Calculated properties

Crystal	Space group	Theory	Result
NaLi2Sb	Fm-3m	r²SCAN+rVV10	unit cell volume 311.5 Å³; number of formula units Z 4
PbSi2Ge3	P3m1	DFT (PBEsol)	unit cell volume (12 atoms) 290.2 Å³
VTe₂	P3̄m1	rVV10	unit cell volume (3 atoms) 79.75 Å³
In3GaTe4	I-42m	DFT (PBEsol)	cell volume V 471.7 Å³; number of atoms in the cell 16
Cs₂AgFeCl₆	Cm	r²SCAN+U+rVV10	volume of the conventional unit cell (Z = 4) 1070 Å³; volume per atom 26.74 Å³
SrCu₂SbAs	P4/nmm	DFT (r2SCAN)	unit cell volume 205.5 Å³; number of formula units Z 2
SiTe₃	Pnma	DFT (r2SCAN)	unit cell volume 568.2 Å³; number of formula units Z 4
HfZr₂MoC₂N₂	Cm	MACE-MPA-0 (machine-learned potential)	cell volume 195.7 Å³; number of atoms in the cell 16
K3HgNp2O9	P-3m1	DFT (r2SCAN)	cell volume V (Z = 1) 233.8 Å³; volume per atom 15.59 Å³
NbMn2Fe4Ga6	Immm	DFT (r2SCAN)	volume of the conventional unit cell 357.5 Å³; number of formula units Z 2; volume per atom 13.75 Å³
Cs₂ZnSiTe₄	I4̄2m	DFT (r2SCAN)	conventional cell volume (16 atoms) 599.5 Å³
Fe₇Pt₂Ga	Cmmm	DFT (r2SCAN)	volume of the conventional unit cell 259.0 Å³; number of formula units Z 2; volume per atom 12.95 Å³
Cd₃In₂O₆	R3m	BEEF-vdW	unit cell volume (hexagonal axes) 524.4 Å³; number of atoms in the cell 33
Sn₄Ge₂₅	I4̄	DFT (r2SCAN)	cell volume V (58 atoms) 1406 Å³
CdTe	P6₃/mmc	BLYP	unit-cell volume 122.4 Å³; number of formula units Z 2
AgPd₃	Pm3̄m	DFT (LDA)	volume of the unit cell 58.42 Å³; number of formula units Z 1; volume per atom 14.61 Å³